DFT results

Crystal  Method  Remark  Workfunction of the detached gate metal [eV]  Unrelaxed work of separation [J/m^2]
crystalline WZr gate on a-HfO₂, with 7 O/nm² at the interface  r2SCAN meta-GGA  a learned potential made the glass  3.723  3.043
crystalline Ti₃Rh gate on a-HfO₂, with 7 O/nm² at the interface  r2SCAN meta-GGA  a learned potential made the glass  4.376  4.003
CaMo gate on a-ZrO₂  r2SCAN meta-GGA  a learned potential made the glass  2.977  3.061
Ta3Tl on amorphous Al2O3  r2SCAN meta-GGA  a learned potential made the glass  4.15  1.10